DFT results

HgLi₂SiS₂Se₂ (space group Ama2, orthorhombic) was studied in PBEsol+D3 (remark: doubtful: it includes the strain energy of another functional's geometry), where its energy per atom referenced to the Fmm2 atomic arrangement equals 13.79 meV per atom.